DFT results

Within rev-vdW-DF2, CaSnF6 (space group R-3) is found to have a volume of the conventional unit cell (hexagonal axes) of 386.4 Å³ and a number of formula units Z of 3.

Within DFT-PBEsol, Al3GaN4 (space group P3m1) is found to have a volume of the conventional unit cell of 85.52 Å³, a number of formula units Z of 1 and a volume per atom of 10.69 Å³.

Within r2SCAN+rVV10, Rb2Er(SeO3)F3 (space group R3m) is found to have a volume of the conventional unit cell (hexagonal axes) of 492.3 Å³, a number of atoms in the cell of 30 and a volume per atom of 16.41 Å³.

Li2TiO3 (space group C2/c) was studied in hybrid DFT (HSE06), where its volume of the conventional unit cell equals 205.4 Å³ and its number of formula units Z equals 4.

Li3ReO4 (space group Imm2) was studied in MACE-MPA-0+D3(BJ) (machine-learned potential), where its volume of the conventional unit cell equals 190.5 Å³, its number of formula units Z equals 2 and its volume per atom equals 11.90 Å³.

Within DFT (r2SCAN), MnNiRh4Ga2 (space group P4/mmm) is found to have a volume of the conventional unit cell of 106.6 Å³ and a number of atoms in the cell of 8.

Within r2SCAN+U, MnTi2O4 (space group P41) is found to have a volume of the conventional unit cell of 324.5 Å³, a number of atoms in the cell of 28 and a volume per atom of 11.59 Å³.

Within DFT-PBE, Ag2PtO2 (space group R-3m) (remark: doubtful) is found to have a volume of the conventional unit cell (hexagonal axes) of 240.0 Å³ and a number of atoms in the cell of 15.

Within r2SCAN+rVV10, LiMg11HgAu5Al6O24 (space group P-1) is found to have a volume of the conventional unit cell (48 atoms) of 491.0 Å³.

Within DFT-PBEsol, CuAgB2S2Se2 (space group C2) is found to have a volume of the conventional unit cell (Z = 2) of 257.3 Å³.

MgCo4O5 (space group R3m) was studied in MACE-MPA-0 (machine-learned potential), where its volume of the conventional unit cell (hexagonal axes) equals 370.1 Å³ and its number of atoms in the cell equals 30.

Within SevenNet-l3i5 (machine-learned potential), ZrMo3Si8 (space group C222) is found to have a volume of the conventional unit cell of 343.4 Å³, a number of formula units Z of 2 and a volume per atom of 14.31 Å³.

Sc3Ag3TeSe5 (space group P31m) was studied in PET-MAD-S 1.6+D3(BJ) (machine-learned potential), where its volume of the conventional unit cell equals 266.2 Å³, its number of formula units Z equals 1 and its volume per atom equals 22.18 Å³.

rock-salt HfC (space group Fm-3m) was studied in rev-vdW-DF2, where its volume of the conventional unit cell equals 99.18 Å³ and its number of atoms in the cell equals 8.

Ti3Mo (space group Cmcm) was studied in DFT (r2SCAN), where its volume of the conventional unit cell (Z = 4) equals 263.0 Å³.

Within DFT (r2SCAN), Sc2W (space group Fd-3m) is found to have a volume of the conventional unit cell (96 atoms) of 2012 Å³ and a volume per atom of 20.96 Å³.

Within DFT-PBEsol, La6AsP2Sb3 (space group C2/m) is found to have a volume of the conventional unit cell of 726.2 Å³, a number of atoms in the cell of 24 and a volume per atom of 30.26 Å³.

Within DFT-PBEsol, CsCl-type ScAl is found to have a volume of the conventional unit cell (2 atoms) of 37.41 Å³ and a volume per atom of 18.70 Å³.

Within SevenNet-0 (machine-learned potential), BaSr3Zn2 (space group P4mm) is found to have a volume of the conventional unit cell of 240.0 Å³ and a number of formula units Z of 1.

Rh4Pb5 (space group Fmmm) was studied in DFT (r2SCAN), where its volume of the conventional unit cell (72 atoms) equals 1526 Å³.

Nb2PtTe6 (space group C2/m) was studied in r2SCAN+rVV10, where its volume of the conventional unit cell equals 479.7 Å³, its number of atoms in the cell equals 18 and its volume per atom equals 26.65 Å³.

Within hybrid DFT (HSE06), La2Y3Ta2O12 (space group C2/m) is found to have a volume of the conventional unit cell (Z = 2) of 537.7 Å³ and a volume per atom of 14.15 Å³.

CuFeO2 (space group I-42d) was studied in r2SCAN+U, where its volume of the conventional unit cell (Z = 4) equals 187.5 Å³.

Within r2SCAN+rVV10, K5CuAs2 (space group P63/mmc) is found to have a volume of the conventional unit cell (Z = 2) of 521.4 Å³.